First-principles data

compound, theory, remark, result
Ca(111) on Al2O3(100) (β-gallia structure), r²SCAN+rVV10, this method failed its lab check, interfacial cleavage energy 0.45 J m-2; work of adhesion (limited to the metal's work of cohesion) 0.45 J m-2; equilibrium contact angle 101 degrees
InGa3N4(010) (Cm) [wurtzite (11-20)] with a CaSnF6(01-12) (R-3) overlayer, r²SCAN+rVV10, -, work of separation (WoS) 1.60 J m-2; minimum distance across the interface d_min 1.94 Å; interface dipole 0.354 eV
YAg(100) (Pm-3m) with an IrGe(001) (Pnma) overlayer, r²SCAN+rVV10, -, work of separation (WoS) 3.72 J m-2; minimum distance across the interface d_min 2.79 Å; work function of IrGe minus that of YAg 1.36 eV
"Pm-3m RuAl(100) on P-6m2 WC(10-11), fit 4", r²SCAN+rVV10, -, work of separation (WoS) 6.16 J m-2; minimum distance across the interface d_min 2.10 Å; work function of RuAl minus that of WC 0.145 eV